Computed values

hybrid DFT (HSE06) run on Tl3AsO4 in Imm2 finished: magnetic moment = 0.00 μB/atom